Simulation summary

compound  symmetry  case  functional  remark  volume [Å³/atom]
InAgS  Cmme, orthorhombic  -  PBE  -  32
CuGaAlSbTe2  Imm2, orthorhombic  -  r2SCAN  -  28
ordered AgBr0.75Cl0.25  Pm-3m, cubic  -  optB88-vdW  -  24
NaFe4Al8  I4/mmm  -  r2SCAN  -  15
ScTeBr  Pmmn, orthorhombic  -  vdW-DF3-opt2  -  30
zinc-blende MgSe  F-43m  -  PBE  -  27
ordered Ni2Ge0.5Si0.5  C2/m, monoclinic  at 6 GPa  CHGNet 0.3.0 (machine-learned potential)  doubtful  13
Cs2LiSbS4  C2  -  r2SCAN  -  33
Rb2MnI4  P2_1/m, monoclinic  -  r2SCAN+U  -  46
BiTeI  P-3m1  -  rev-vdW-DF2  -  38
NbOsB  Pmma  -  r2SCAN  -  12
Mg3MnO4  Pm-3m  -  r2SCAN+rVV10  -  10